DFT results

According to r2SCAN+rVV10 with HSE06 band edges, In on the Bi site (In_{Bi}) in BiIn2GaS6 in P21/m (in the growth that favours it most) (remark: further charges may be stable) has a charge-state 0 formation energy (EF at the VB maximum) of 0.74 eV, a charge-state -1 formation energy (EF at the VB maximum) of 2.72 eV and a charge-state -2 formation energy (EF at the VB maximum) of 4.97 eV.
At the r2SCAN+rVV10 with HSE06 band edges level, interstitial Zn in K4ZnAs2 in R-3m (in the growth that favours it most) (remark: further charges may be stable) shows a charge-state +2 formation energy (EF at the VB maximum) of 0.18 eV and a charge-state 0 formation energy (EF at the VB maximum) of 1.15 eV.
According to r2SCAN+rVV10 with HSE06 band edges, the O vacancy (V_{O}) in In2MoO4(TeO3)2 in P21/c (site 4e at 0.39 0.58 1.0, in the growth that favours it most) (remark: further charges may be stable) has a charge-state +2 formation energy (EF at the VB maximum) of -2.99 eV and a charge-state +1 formation energy (EF at the VB maximum) of -1.04 eV.
According to r2SCAN with HSE06 band edges, Li at the Ca position (Li_{Ca}) in lakargiite (CaZrO3) (in the growth that favours it most) has a charge-state +1 formation energy (EF at the VB maximum) of 0.98 eV, a charge-state 0 formation energy (EF at the VB maximum) of 1.93 eV and a charge-state -1 formation energy (EF at the VB maximum) of 2.88 eV.
According to r2SCAN with HSE06 band edges, F at the O position (F_{O}) in orthorhombic PbZrO3 (site 4g at 0.2 0.9 0, in the growth that favours it most) (remark: further charges may be stable) has a charge-state +1 formation energy (EF at the VB maximum) of -1.88 eV and a charge-state -1 formation energy (EF at the VB maximum) of 5.23 eV.
At the r2SCAN with HSE06 band edges level, Hg on the Mg site (Hg_{Mg}) in Mg4HgS5 in R3m (site 3a at 0 0 0.4, in the growth that favours it most) shows a charge-state 0 formation energy (EF at the VB maximum) of 0.03 eV.
At the r2SCAN with HSE06 band edges level, the S self-interstitial (S_{i}) in CoSbS3 in Pnma (in the growth that favours it most) (remark: further charges may be stable) shows a charge-state 0 formation energy (EF at the VB maximum) of 1.75 eV.
At the r2SCAN+rVV10 with HSE06 band edges level, O at the Te position (O_{Te}) in BaPdTe in I41md (in the growth that favours it most) shows a charge-state +1 formation energy (EF at the VB maximum) of 3.74 eV, a charge-state 0 formation energy (EF at the VB maximum) of 2.90 eV, a charge-state -1 formation energy (EF at the VB maximum) of 4.00 eV and a charge-state -2 formation energy (EF at the VB maximum) of 5.42 eV.
According to r2SCAN with HSE06 band edges, S at the O position (S_{O}) in rutile SnO2 in P42/mnm (in the growth that favours it most) (remark: further charges may be stable) has a charge-state +2 formation energy (EF at the VB maximum) of 0.43 eV, a charge-state +1 formation energy (EF at the VB maximum) of 1.27 eV and a charge-state 0 formation energy (EF at the VB maximum) of 2.43 eV.
At the r2SCAN with HSE06 band edges level, Al at the Mg position (Al_{Mg}) in MgCd3O4 in Pmmm (in the growth that favours it most) (remark: further charges may be stable) shows a charge-state +1 formation energy (EF at the VB maximum) of -1.28 eV and a charge-state 0 formation energy (EF at the VB maximum) of 0.01 eV.
According to r2SCAN with HSE06 band edges, Sr on Mg's site in SrMg2N2 in P-3m1 (in the growth that favours it most) has a charge-state +1 formation energy (EF at the VB maximum) of 1.16 eV and a charge-state 0 formation energy (EF at the VB maximum) of 1.59 eV.
According to r2SCAN+rVV10 with HSE06 band edges, Li at the Cd position (Li_{Cd}) in MgCd4Se5 in I-4 (in the growth that favours it most) has a charge-state +1 formation energy (EF at the VB maximum) of 1.08 eV, a charge-state 0 formation energy (EF at the VB maximum) of 1.10 eV and a charge-state -1 formation energy (EF at the VB maximum) of 1.39 eV.
According to r2SCAN with HSE06 band edges, N at the O position (N_{O}) in perovskite LaRhO3 (site 8d at 0.2 0.55 0.7, in the growth that favours it most) has a charge-state +1 formation energy (EF at the VB maximum) of 1.85 eV, a charge-state 0 formation energy (EF at the VB maximum) of 2.63 eV and a charge-state -1 formation energy (EF at the VB maximum) of 4.19 eV.
According to r2SCAN with HSE06 band edges, the Ti vacancy (V_{Ti}) in BaTiO3 in C2221 (site 8c at 0.02 0.33 0.85, in the growth that favours it most) (remark: further charges may be stable) has a charge-state +2 formation energy (EF at the VB maximum) of 2.61 eV, a charge-state +1 formation energy (EF at the VB maximum) of 3.16 eV, a charge-state 0 formation energy (EF at the VB maximum) of 3.98 eV, a charge-state -1 formation energy (EF at the VB maximum) of 5.16 eV, a charge-state -2 formation energy (EF at the VB maximum) of 6.14 eV and a charge-state -4 formation energy (EF at the VB maximum) of 8.28 eV.
At the r2SCAN with HSE06 band edges level, the O vacancy (V_{O}) in Sr6Y2Al4O15 in C2 (site 4c at 0.07 0.61 0.69, in the growth that favours it most) (remark: further charges may be stable; From another starting structure this defect rearranged the whole cell, so a lower form exists, its energies are upper limits, and its levels may be wrong) shows a charge-state +1 formation energy (EF at the VB maximum) of -3.24 eV and a charge-state 0 formation energy (EF at the VB maximum) of 0.50 eV.
According to r2SCAN with HSE06 band edges, Mg on K's site in K2MgH4 in I4/mmm (in equilibrium with the phases into which the crystal would decompose) has a charge-state +1 formation energy (EF at the VB maximum) of -1.30 eV, a charge-state 0 formation energy (EF at the VB maximum) of 2.01 eV and a charge-state -1 formation energy (EF at the VB maximum) of 5.63 eV.
According to r2SCAN with HSE06 band edges, the Ge vacancy (V_{Ge}) in SrGe2P2 in P42mc (site 4e at 0.33 0.5 0.37, in the growth that favours it most) (remark: further charges may be stable) has a charge-state +2 formation energy (EF at the VB maximum) of 1.07 eV, a charge-state +1 formation energy (EF at the VB maximum) of 1.10 eV, a charge-state 0 formation energy (EF at the VB maximum) of 1.27 eV, a charge-state -2 formation energy (EF at the VB maximum) of 3.82 eV, a charge-state -3 formation energy (EF at the VB maximum) of 4.73 eV and a charge-state -4 formation energy (EF at the VB maximum) of 5.63 eV.
According to r2SCAN+rVV10 with HSE06 band edges, the O vacancy (V_{O}) in Te2SO7 in Pmn21 (site 2a at 0 0.06 0.09, in the growth that favours it most) (remark: further charges may be stable; The perfect crystal gains by a distortion that a defect or a carrier set off in another calculation, so it is probably unstable at 0 K, and these numbers are for the undistorted form) has a charge-state +2 formation energy (EF at the VB maximum) of -2.28 eV, a charge-state +1 formation energy (EF at the VB maximum) of -0.24 eV and a charge-state 0 formation energy (EF at the VB maximum) of 1.19 eV.
According to r2SCAN with HSE06 band edges, the Ti self-interstitial (Ti_{i}) in pyrochlore Tm2Ti2O7 (in the growth that favours it most) has a charge-state +4 formation energy (EF at the VB maximum) of -9.35 eV, a charge-state +3 formation energy (EF at the VB maximum) of -6.17 eV, a charge-state +2 formation energy (EF at the VB maximum) of -2.85 eV, a charge-state 0 formation energy (EF at the VB maximum) of 4.42 eV and a charge-state -1 formation energy (EF at the VB maximum) of 7.75 eV.
At the r2SCAN with HSE06 band edges level, an interstitial H atom (H_{i}) in AgSbF6 in Ia-3 (in the growth that favours it most) shows a charge-state +1 formation energy (EF at the VB maximum) of -1.10 eV and a charge-state -1 formation energy (EF at the VB maximum) of 4.02 eV.
At the r2SCAN+rVV10 with HSE06 band edges level, K on the Au site (K_{Au}) in K5AuP2 in P63/mmc (in the growth that favours it most) (remark: further charges may be stable) shows a charge-state 0 formation energy (EF at the VB maximum) of 0.93 eV and a charge-state -1 formation energy (EF at the VB maximum) of 2.81 eV.
According to r2SCAN with HSE06 band edges, Nb at the W position (Nb_{W}) in ScWN3 in P21/m (in equilibrium with the phases into which the crystal would decompose) has a charge-state -1 formation energy (EF at the VB maximum) of 2.83 eV.
At the r2SCAN+rVV10 with HSE06 band edges level, Zr at the La position (Zr_{La}) in alpha-La2S3 (site 4c at 0.26 0.25 0.96, in the growth that favours it most) shows a charge-state +1 formation energy (EF at the VB maximum) of -1.19 eV and a charge-state 0 formation energy (EF at the VB maximum) of 0.52 eV.
At the r2SCAN with HSE06 band edges level, the Na vacancy (V_{Na}) in Na2PtH6 in Fm-3m (in equilibrium with the phases into which the crystal would decompose) (remark: further charges may be stable) shows a charge-state +1 formation energy (EF at the VB maximum) of 1.29 eV, a charge-state 0 formation energy (EF at the VB maximum) of 2.99 eV and a charge-state -1 formation energy (EF at the VB maximum) of 5.02 eV.